Computed values

crystal	space group	case	theory	remark	result
monoclinic Ru6AgCu	C2/m	-	SevenNet-0 (machine-learned potential)	doubtful: it relaxed to a cell whose proportions differ from the given one's by over 8%	Voigt–Reuss–Hill shear modulus 16.71 GPa; Hill Young's modulus EH 48.92 GPa; polycrystalline Poisson's ratio ν (Hill average) 0.464; longitudinal sound velocity vl (polycrystalline) 4.720 km s⁻¹; speed of sound (shear waves, polycrystal) 1.231 km s⁻¹; ΘD (elastic) 171.0 K
monoclinic Zn(NO3)2·2H2O(010) surface	P21/c	O-terminated, with O, N, H, a half layer of O, H and Zn beneath	r2SCAN+rVV10	-	energy of occupied surface states above the valence band maximum 0.24 eV; isotropic part of the surface stress tensor (positive for tension) 0.0 N/m
VWMoCr	F-43m	-	r2SCAN meta-GGA	-	ε1 at 633 nm 1.6; imaginary part of the dielectric constant at a wavelength of 633 nm 33
tetragonal Nb2VRu	P4/mmm	-	r2SCAN meta-GGA	-	optical reflectivity R at 450 nm 56 %; optical reflectivity R at 550 nm 54 %; optical reflectivity R at 633 nm 59 %; optical reflectivity R at 650 nm 61 %
rhombohedral Be2Cd2HgS5	R3m	-	GGA-PBEsol	without LO-TO splitting	highest optical phonon frequency at Γ 622 cm^-1
Ta4Nb4AsP7	Cm	neutral Ta-on-Nb antisite (site 3 of 4), 32-atom cell	r2SCAN meta-GGA	-	DOS within ~0.4 eV of EF 0.181 states/eV per atom
orthorhombic BaLuAgSe3	Cmcm	-	r2SCAN+rVV10	-	occupied Lu 4f band centre relative to the VBM -4.89 eV; Se 4p PDOS per atom integrated over occupied states 5.0; occupied Se 4p band centre relative to the VBM -2.42 eV
a-O66.67Si33.33	-	Ni replacing Si (Ni(Si)), mean value for the sites sampled	r2SCAN meta-GGA	the same calculation in HSE06 failed its lab check; a learned potential made the glass	ε(−1/0) − Ev 1.86 eV; ε(−2/−1) − Ev 4.77 eV
La (111) (Fm-3m) deposited on SiGe (110) (F-43m)	-	-	r2SCAN+rVV10	-	smallest cross-interface atomic separation 2.82 Å; dipole-induced potential shift at the interface -1.36 eV
rhombohedral PdAu2	R-3m	-	r2SCAN meta-GGA	-	worst-axis resistivity scaling figure of merit ρ0 × λ 12.5 ×10⁻¹⁶ Ω m²
monoclinic MgMoS4	P2/c	-	HSE06 hybrid DFT	-	calculated E_gap 0.00 eV
triclinic C16H24Br4N2Zn	P1	-	r2SCAN+rVV10	-	electric field gradient Vzz at Zn 1.94 ×10²¹ V/m²; electric field gradient asymmetry η at the zinc nucleus 0.35; abs(CQ) for Zn 5.72 MHz; highest-frequency Zn NQR line 1.68 MHz